Calculated properties

## CaZnMg2O4 [Pmm2]
DFT (r2SCAN) results
average distance d_avg from Zn to the 6 nearest atoms: 2.211 Å